CsAgF2 (space group P4/mmm) | GGA-PBEsol | unit-cell volume (Z = 1) 82.78 Å³
NiAgAl2 (space group Fm-3m, No. 225) | r2SCAN meta-GGA | cell volume V (16 atoms) 221.2 Å³
ZrMo3N2 (space group Amm2, No. 38) | r2SCAN meta-GGA | conventional cell volume (Z = 2) 157.8 Å³
Ni2AlSi (space group P63/mmc, No. 194) | r2SCAN meta-GGA | unit cell volume (8 atoms) 95.92 Å³ | volume per atom 11.99 Å³
BiSbTe3 (space group P2/m, No. 10) | PET-OMat-S+D3(BJ) (machine-learned potential) | unit cell volume 329.8 Å³ | number of atoms in the cell 10
NaNiF3 (sodium nickel fluoride) (space group R3, No. 146) | r2SCAN meta-GGA | unit cell volume (hexagonal axes, Z = 12) 689.4 Å³ | volume per atom 11.49 Å³
LiSiC2 (space group P-3m1) | r2SCAN meta-GGA | cell volume (8 atoms) 121.4 Å³ | volume per atom 15.17 Å³
Y2SiSe (space group P4/mmm, No. 123) | HSEsol | unit cell volume (Z = 1) 94.63 Å³ | volume per atom 23.66 Å³